Calculated properties

r²SCAN gives tetragonal La4In (I4/m) a bare conduction-electron plasma energy E_p of 3.27 eV, a minimum principal-axis bare plasma energy ħω_p,min of 2.93 eV, a position of the lowest plasmon resonance of 10.25 eV, a localized surface plasmon resonance quality factor −ε_1/ε_2 at 633 nm of 0.52, a solar absorptivity of the opaque material of 31 % and a daylight transmittance of a 10 nm film of 18 %.

r²SCAN gives trigonal Ti8Ge2C3N3 (P-3m1) a bare conduction-electron plasma energy E_p of 3.20 eV, a minimum principal-axis bare plasma energy ħω_p,min of 1.95 eV, a position of the lowest plasmon resonance of 16.13 eV, a localized surface plasmon resonance quality factor −ε_1/ε_2 at 633 nm of 0.24, a solar absorptivity of the opaque material of 41 % and a daylight transmittance of a 10 nm film of 25 %.

r²SCAN predicts that hexagonal Ca2Mg6Sn3 (P-62m) has a bare conduction-electron plasma energy E_p of 2.60 eV, a minimum principal-axis bare plasma energy ħω_p,min of 2.07 eV, a position of the lowest plasmon resonance of 11.88 eV, a solar absorptivity of the opaque material of 46 %, a daylight transmittance of a 10 nm film of 17 % and a hyperbolic bandwidth of 0.00 eV.

r²SCAN predicts that orthorhombic YCd3 (Cmcm) has a bare conduction-electron plasma energy E_p of 4.67 eV, a minimum principal-axis bare plasma energy ħω_p,min of 4.03 eV, a position of the lowest plasmon resonance of 10.47 eV, a localized surface plasmon resonance quality factor −ε_1/ε_2 at 633 nm of 0.56, a solar absorptivity of the opaque material of 36 % and a daylight transmittance of a 10 nm film of 31 %.

r²SCAN gives AgZnIn3 (P21/m) a bare conduction-electron plasma energy E_p of 7.08 eV, a minimum principal-axis bare plasma energy ħω_p,min of 5.94 eV, a position of the lowest plasmon resonance of 10.72 eV, a localized surface plasmon resonance quality factor −ε_1/ε_2 at 633 nm of 1.6, a solar absorptivity of the opaque material of 15 % and a daylight transmittance of a 10 nm film of 16 %.

r²SCAN predicts that orthorhombic AgAuZn5 (Imma) has a bare conduction-electron plasma energy E_p of 6.42 eV, a minimum principal-axis bare plasma energy ħω_p,min of 5.60 eV, a position of the lowest plasmon resonance of 10.72 eV, a localized surface plasmon resonance quality factor −ε_1/ε_2 at 633 nm of 0.15, a solar absorptivity of the opaque material of 30 % and a daylight transmittance of a 10 nm film of 15 %.

r²SCAN predicts that tetragonal CaScB12 (P4/mmm) has a bare conduction-electron plasma energy E_p of 3.08 eV, a minimum principal-axis bare plasma energy ħω_p,min of 2.37 eV, a position of the lowest plasmon resonance of 1.16 eV, a width of the transparent region above the plasmon frequency of 0.27 eV, a solar absorptivity of the opaque material of 65 % and a daylight transmittance of a 10 nm film of 48 %.

r²SCAN gives tetragonal SrY2Ag (P4mm) a bare conduction-electron plasma energy E_p of 2.48 eV, a minimum principal-axis bare plasma energy ħω_p,min of 1.11 eV, a position of the lowest plasmon resonance of 10.86 eV, a localized surface plasmon resonance quality factor −ε_1/ε_2 at 633 nm of 0.14, a solar absorptivity of the opaque material of 45 % and a daylight transmittance of a 10 nm film of 32 %.

r²SCAN gives Sr3Pd6Ga2 (Im-3m) a bare conduction-electron plasma energy E_p of 3.30 eV, a position of the lowest plasmon resonance of 10.23 eV, a localized surface plasmon resonance quality factor −ε_1/ε_2 at 633 nm of 0.41, a solar absorptivity of the opaque material of 43 %, a daylight transmittance of a 10 nm film of 40 % and an avg. Im ε_inter for λ from 800 to 2500 nm of 32.

r²SCAN predicts that monoclinic Mg3BiN (C2/m) has a bare conduction-electron plasma energy E_p of 4.94 eV, a minimum principal-axis bare plasma energy ħω_p,min of 1.91 eV, a position of the lowest plasmon resonance of 11.84 eV, a localized surface plasmon resonance quality factor −ε_1/ε_2 at 633 nm of 0.17 and a solar absorptivity of the opaque material of 45 %.

r²SCAN gives tetragonal Y4Rh5In (P4/mmm) a bare conduction-electron plasma energy E_p of 3.53 eV, a position of the lowest plasmon resonance of 11.53 eV, a localized surface plasmon resonance quality factor −ε_1/ε_2 at 633 nm of 0.29, a solar absorptivity of the opaque material of 42 %, a daylight transmittance of a 10 nm film of 41 % and a hyperbolic bandwidth of 0.00 eV.

r²SCAN gives orthorhombic Hf2ZrCoCu2Al3 (Amm2) a bare conduction-electron plasma energy E_p of 2.85 eV, a minimum principal-axis bare plasma energy ħω_p,min of 2.44 eV, a position of the lowest plasmon resonance of 16.40 eV, a localized surface plasmon resonance quality factor −ε_1/ε_2 at 633 nm of 0.02, a solar absorptivity of the opaque material of 45 % and a daylight transmittance of a 10 nm film of 24 %.

r²SCAN predicts that orthorhombic MgCu5Au7 (Imm2) has a bare conduction-electron plasma energy E_p of 6.36 eV, a minimum principal-axis bare plasma energy ħω_p,min of 6.23 eV, a localized surface plasmon resonance quality factor −ε_1/ε_2 at 633 nm of 1.4, a solar absorptivity of the opaque material of 23 %, a daylight transmittance of a 10 nm film of 38 % and a hyperbolic bandwidth of 0.00 eV.

r²SCAN predicts that Sr2MgGa4Al3 (P-4m2) has a bare conduction-electron plasma energy E_p of 4.23 eV, a minimum principal-axis bare plasma energy ħω_p,min of 2.07 eV, a position of the lowest plasmon resonance of 12.72 eV, a solar absorptivity of the opaque material of 41 %, a daylight transmittance of a 10 nm film of 15 % and a hyperbolic bandwidth of 0.04 eV.

r²SCAN gives cubic Ru2CrGa (Fm-3m) a bare conduction-electron plasma energy E_p of 3.29 eV, a position of the lowest plasmon resonance of 8.38 eV, a solar absorptivity of the opaque material of 41 %, a daylight transmittance of a 10 nm film of 10 % and an avg. Im ε_inter for λ from 800 to 2500 nm of 24.

r²SCAN gives Mo2CrB2 (Immm) a bare conduction-electron plasma energy E_p of 4.70 eV, a minimum principal-axis bare plasma energy ħω_p,min of 4.27 eV, a position of the lowest plasmon resonance of 9.65 eV, a solar absorptivity of the opaque material of 39 %, a daylight transmittance of a 10 nm film of 20 % and a hyperbolic bandwidth of 0.00 eV.

r²SCAN gives YNi5Ge2 (Immm) a bare conduction-electron plasma energy E_p of 3.16 eV, a minimum principal-axis bare plasma energy ħω_p,min of 2.81 eV, a position of the lowest plasmon resonance of 16.85 eV, a localized surface plasmon resonance quality factor −ε_1/ε_2 at 633 nm of 0.48, a solar absorptivity of the opaque material of 38 % and a daylight transmittance of a 10 nm film of 29 %.

r²SCAN gives tetragonal YPd4AuAl2 (I4/mmm) a bare conduction-electron plasma energy E_p of 4.10 eV, a minimum principal-axis bare plasma energy ħω_p,min of 2.84 eV, a position of the lowest plasmon resonance of 12.23 eV, a solar absorptivity of the opaque material of 43 %, a daylight transmittance of a 10 nm film of 24 % and a hyperbolic bandwidth of 0.00 eV.

r²SCAN gives tetragonal Sc4CoAl3 (P4/mmm) a bare conduction-electron plasma energy E_p of 3.25 eV, a minimum principal-axis bare plasma energy ħω_p,min of 2.64 eV, a position of the lowest plasmon resonance of 14.45 eV, a solar absorptivity of the opaque material of 46 %, a daylight transmittance of a 10 nm film of 19 % and a hyperbolic bandwidth of 0.00 eV.

r²SCAN predicts that orthorhombic Pt2InGe (Pmmn) has a bare conduction-electron plasma energy E_p of 6.70 eV, a minimum principal-axis bare plasma energy ħω_p,min of 5.55 eV, a position of the lowest plasmon resonance of 13.59 eV, a localized surface plasmon resonance quality factor −ε_1/ε_2 at 633 nm of 0.68, a solar absorptivity of the opaque material of 35 % and a daylight transmittance of a 10 nm film of 37 %.

r²SCAN gives Zr4RuPd (Cmmm) a bare conduction-electron plasma energy E_p of 3.74 eV, a minimum principal-axis bare plasma energy ħω_p,min of 3.08 eV, a position of the lowest plasmon resonance of 13.08 eV, a localized surface plasmon resonance quality factor −ε_1/ε_2 at 633 nm of 0.06, a solar absorptivity of the opaque material of 39 % and a daylight transmittance of a 10 nm film of 18 %.

r²SCAN predicts that tetragonal V4CoIr4 (I4/mmm) has a bare conduction-electron plasma energy E_p of 3.77 eV, a minimum principal-axis bare plasma energy ħω_p,min of 3.11 eV, a solar absorptivity of the opaque material of 36 %, a daylight transmittance of a 10 nm film of 8 %, a hyperbolic bandwidth of 0.00 eV and an avg. Im ε_inter for λ from 800 to 2500 nm of 49.

r²SCAN predicts that monoclinic Sr2Cu2Ga3 (C2/m) has a bare conduction-electron plasma energy E_p of 4.34 eV, a minimum principal-axis bare plasma energy ħω_p,min of 3.58 eV, a position of the lowest plasmon resonance of 11.90 eV, a localized surface plasmon resonance quality factor −ε_1/ε_2 at 633 nm of 0.26, a solar absorptivity of the opaque material of 40 % and a daylight transmittance of a 10 nm film of 28 %.

r²SCAN predicts that hexagonal CaAuSi (P6_3/mmc) has a bare conduction-electron plasma energy E_p of 5.21 eV, a minimum principal-axis bare plasma energy ħω_p,min of 3.32 eV, a position of the lowest plasmon resonance of 3.41 eV, a width of the transparent region above the plasmon frequency of 0.00 eV, a localized surface plasmon resonance quality factor −ε_1/ε_2 at 633 nm of 0.77 and a solar absorptivity of the opaque material of 42 %.

r²SCAN gives orthorhombic Y2AgAl3 (Fmmm) a bare conduction-electron plasma energy E_p of 3.78 eV, a minimum principal-axis bare plasma energy ħω_p,min of 3.56 eV, a position of the lowest plasmon resonance of 13.39 eV, a localized surface plasmon resonance quality factor −ε_1/ε_2 at 633 nm of 0.22, a solar absorptivity of the opaque material of 45 % and a daylight transmittance of a 10 nm film of 39 %.

r²SCAN gives hexagonal Mg3AuGa3Ge2 (P-62m) a bare conduction-electron plasma energy E_p of 4.71 eV, a minimum principal-axis bare plasma energy ħω_p,min of 4.57 eV, a position of the lowest plasmon resonance of 14.71 eV, a solar absorptivity of the opaque material of 38 %, a daylight transmittance of a 10 nm film of 10 % and a hyperbolic bandwidth of 0.00 eV.

r²SCAN predicts that tetragonal BaZnIn3 (I-4m2) has a bare conduction-electron plasma energy E_p of 4.63 eV, a minimum principal-axis bare plasma energy ħω_p,min of 3.82 eV, a position of the lowest plasmon resonance of 10.57 eV, a localized surface plasmon resonance quality factor −ε_1/ε_2 at 633 nm of 0.06, a solar absorptivity of the opaque material of 40 % and a daylight transmittance of a 10 nm film of 19 %.

r²SCAN gives tetragonal Ca2RuCu3Ga4 (P-4m2) a bare conduction-electron plasma energy E_p of 4.64 eV, a minimum principal-axis bare plasma energy ħω_p,min of 3.09 eV, a position of the lowest plasmon resonance of 13.90 eV, a localized surface plasmon resonance quality factor −ε_1/ε_2 at 633 nm of 0.66, a solar absorptivity of the opaque material of 33 % and a daylight transmittance of a 10 nm film of 27 %.

r²SCAN gives tetragonal Sr2Ag3AuGa4 (P-4m2) a bare conduction-electron plasma energy E_p of 5.30 eV, a minimum principal-axis bare plasma energy ħω_p,min of 3.24 eV, a position of the lowest plasmon resonance of 11.48 eV, a localized surface plasmon resonance quality factor −ε_1/ε_2 at 633 nm of 1.2, a solar absorptivity of the opaque material of 27 % and a daylight transmittance of a 10 nm film of 35 %.

r²SCAN gives cubic NbMn4Ru (F-43m) a bare conduction-electron plasma energy E_p of 2.19 eV, a position of the lowest plasmon resonance of 10.02 eV, a solar absorptivity of the opaque material of 38 %, a daylight transmittance of a 10 nm film of 12 % and an avg. Im ε_inter for λ from 800 to 2500 nm of 49.

r²SCAN predicts that orthorhombic Na3PtH4 (Cmcm) has a bare conduction-electron plasma energy E_p of 3.11 eV, a minimum principal-axis bare plasma energy ħω_p,min of 1.39 eV, a position of the lowest plasmon resonance of 3.25 eV, a width of the transparent region above the plasmon frequency of 2.84 eV, a localized surface plasmon resonance quality factor −ε_1/ε_2 at 633 nm of 0.15 and a solar absorptivity of the opaque material of 61 %.

r²SCAN gives rhombohedral Sc4ZnGa3 (R-3m) a bare conduction-electron plasma energy E_p of 3.49 eV, a minimum principal-axis bare plasma energy ħω_p,min of 3.30 eV, a position of the lowest plasmon resonance of 14.07 eV, a solar absorptivity of the opaque material of 45 %, a daylight transmittance of a 10 nm film of 19 % and a hyperbolic bandwidth of 0.00 eV.